{"compound": "MgLaNaH6", "space_group": "No. 143", "method": "r2SCAN+rVV10", "unit cell volume (Z = 1) [Å³]": 98.10}
{"compound": "CuAu6", "space_group": "No. 166", "method": "PET-MAD-S 1.6 (machine-learned potential)", "unit cell volume (hexagonal axes) [Å³]": 357.4, "number of formula units Z": 3}
{"compound": "Mg2Cd3TeS4", "space_group": "C2", "method": "r²SCAN", "unit cell volume [Å³]": 521.2, "number of atoms in the cell": 20}
{"compound": "Sr2NaAsO", "space_group": "No. 123", "method": "r2SCAN+rVV10", "unit cell volume [Å³]": 112.5, "number of formula units Z": 1}
{"compound": "CrMo2Sc", "space_group": "No. 10", "method": "MACE-MPA-0 (machine-learned potential)", "unit cell volume [Å³]": 62.61, "number of atoms in the cell": 4}
{"compound": "MoWSe2Te2", "space_group": "No. 156", "method": "PBE+D3(BJ)", "unit cell volume [Å³]": 131.2, "number of formula units Z": 1}
{"compound": "NiRuBaGe2", "space_group": "No. 119", "method": "revTPSS", "unit cell volume (Z = 2) [Å³]": 201.0}
{"compound": "TiSc2SiO7", "space_group": "No. 8", "method": "PBEsol", "unit cell volume (Z = 2) [Å³]": 269.3, "volume per atom [Å³]": 12.24}